{"compound": "double perovskite Sr2NdTaO6", "system": "F_O center, at (0.18, 0.04, 0.27), Wyckoff 4e, for the growth condition that minimizes the defect's E_f", "method": "r2SCAN with HSE06 band edges", "remark": "further charges may be stable", "ΔH_f (E_F = E_VBM + E_g/2) [eV]": -0.76}
{"compound": "Ca4Au3As", "space_group": "I4/mmm", "method": "r2SCAN", "volume [Å³ per atom]": 23}
{"compound": "LaScAu", "space_group": "P4/nmm", "method": "r2SCAN", "bulk resistivity times mean free path along the axis where the product is largest [×10⁻¹⁶ Ω m²]": 18.9}
{"compound": "Sc3Pt2Sn3", "space_group": "P-62m", "method": "r2SCAN", "B_0 [GPa]": 103}
{"compound": "Y2Ir6Al3B", "space_group": "P-6m2", "method": "PBEsol", "volume [Å³ per atom]": 16}
{"compound": "Li8USe6", "space_group": "R-3", "method": "r2SCAN", "average QTAIM charge of Li [e]": 0.89, "average QTAIM charge of U [e]": 2.01, "average QTAIM charge of Se [e]": -1.52}
{"compound": "Ta2Rh9Zn", "space_group": "P4/mmm", "method": "r2SCAN", "Re ε_r at 633 nm wavelength": 0.32, "ε_2 at 633 nm": 34}
{"compound": "MnAu2Zn5", "space_group": "I4/mmm", "method": "r2SCAN", "largest local spin moment inside an integration sphere [Bohr magnetons]": 3.57}